Ca3ScAl8 in R3m; r²SCAN; bulk modulus 68 GPa
Ti$_{3}$Co$_{3}$Al$_{2}$ in R32, #155; MACE-MPA-0 (machine-learned potential); volume 13.7 Å³ per atom
ScSi$_{2}$ (scandium disilicide) in Cmcm, #63; PET-OMat-S (machine-learned potential); lowest optical phonon at the zone centre (negative if imaginary) 147.7 cm⁻¹
ilmenite-type magnesium titanate; r²SCAN; elastic constant (C11) 345 GPa; elastic constant (C12) 145 GPa; elastic constant (C13) 91.5 GPa; elastic constant (C33) 283 GPa; elastic constant (C44) 85.7 GPa; elastic constant (C14) 15.5 GPa
Co$_{2}$MnFe$_{3}$(PO$_{4}$)$_{6}$ in R3, #146; r2SCAN+U; site moments (Mn) 2.52 μB
P3221 SiO2(10-10) on Pca21 Bi2MoO6(120); r2SCAN+rVV10; shortest distance across 1.63 Å
Sc$_{2}$CdN in P6$_{3}$/mmc, #194; r²SCAN; bulk modulus 99 GPa
SrYPt$_{2}$As$_{2}$ in P6$_{3}$/mmc, #194; r²SCAN; absorption of a small sphere in water (400 to 700 nm) 21 μm²/μm³; absorption of a small sphere in water (700 to 1350 nm) 6.0 μm²/μm³
Nb$_{2}$MoIr in P4/mmm, #123; r²SCAN; width of hyperbolic range 0.00 eV; mean interband ε2 from 800 to 2500 nm 41
DyCoGa in Pnma; r²SCAN (remark: metallic, and in good metals electrons carry most of the heat); bulk over shear modulus 1.73; longitudinal sound speed 4.01 km/s; transverse sound speed 2.29 km/s; mean sound speed 2.55 km/s; Debye temperature 290 K; minimum lattice thermal conductivity 0.70 W/(m K)
ordered Cd$_{0.5}$Zn$_{0.5}$Te in Cm, #8, Te-site vacancy (VTe), Wyckoff position 2a at (0.44, 0, 0.79), chemical potentials most favourable to the defect; r2SCAN+rVV10 with HSE06 band edges; formation energy with Fermi level at valence band top (charge +2) 0.46 eV; formation energy with Fermi level at valence band top (charge +1) 1.34 eV; formation energy with Fermi level at valence band top (charge 0) 1.47 eV; formation energy with Fermi level at valence band top (charge -1) 3.10 eV; formation energy with Fermi level at valence band top (charge -2) 4.46 eV
CdGaSn$_{2}$ in P4/mmm, #123; PET-MAD-S 1.6 (machine-learned potential); volume 23.7 Å³ per atom
RuCo$_{2}$GeSi$_{2}$ (110) in P4mm, #99, 6.1 Å thick film; r²SCAN (remark: doubtful); surface energy 1.18 J/m²
La8MgAl7O24 in Pm-3m; r²SCAN; permittivity at 633 nm (ε1) 3.9; permittivity at 633 nm (ε2) 0.04
Cu$_{4}$TiS$_{4}$ (102) in I$\bar{4}$2m, #121, Cu$_{4}$TiS$_{4}$-terminated, with Cu$_{4}$TiS$_{4}$ beneath, from the bulk band edges; r²SCAN; surface electron affinity 3.57 eV
β-silicon nitride, Mg substitutional on Si paired with an O interstitial defect (Mg$_{Si}$–O$_{i}$); PBE0 (remark: Mg_Si–O_i(+1) can rearrange into a lower defect; Mg_Si–O_i can rearrange into a lower defect); binding energy (positive if they attract) (Mg_Si(0) + O_i(+1) → Mg_Si–O_i(+1)) 1.63 eV
omega-titanium, [11$\bar{2}$0]–[1$\bar{1}$00] shear strain: +1.2%; AM05; density of states within about 0.2 eV of the Fermi level 1.003 states/eV per atom; mean Fermi velocity 2.172 10⁵ m/s
Ba$_{5}$Bi$_{2}$Sb in Pbam, #55; r2SCAN+rVV10; net spin moment (with spin-orbit coupling) 0.94 μB per formula unit
ordered ZnSn$_{0.5}$Si$_{0.5}$N$_{2}$ in Pmn2$_{1}$, #31, Zn on the Sn site (ZnSn), at the chemical potentials of the host's decomposition phases; r2SCAN with HSE06 band edges (remark: further charges may be stable); formation energy with Fermi level in mid gap 2.21 eV
ScSeBr in Pmmn, #59; r2SCAN+rVV10; elastic constant (C11) 89.8 GPa; elastic constant (C12) 19.2 GPa; elastic constant (C13) 9.7 GPa; elastic constant (C22) 123 GPa; elastic constant (C23) 11.1 GPa; elastic constant (C33) 25.2 GPa
Zr$_{2}$RuGe$_{2}$ in P4/mbm, #127, ε_[110] = -1%, uniaxial; MACE-MPA-0 (machine-learned potential) (remark: doubtful: it relaxed to a cell whose proportions differ from the given one's by over 8%); energy relative to the unstrained cell 1.038 meV/atom; uniaxial stress, positive in tension -1.918 GPa
Be2Zn3CdSe2Te4 in C2; SCAN (remark: doubtful: it includes the strain energy of another functional's geometry); formation energy -0.52 eV per atom
Zr$_{10}$CoBi$_{6}$ in P$\bar{3}$1m, #162; r²SCAN; formation energy -0.43 eV per atom
monoclinic As$_{2}$Te$_{3}$(001) deposited on monoclinic LuNbO$_{4}$(110); r2SCAN+rVV10; work of separation 0.419 J/m²; shortest distance across 1.97 Å; interface dipole 0.944 eV